| Compound | Symmetry | Functional | Volume of the conventional unit cell (12 atoms) [Å³] | Volume per atom [Å³] |
|---|---|---|---|---|
| Ni₅Ga | C2/m | DFT-r2SCAN | 130.8 | 10.90 |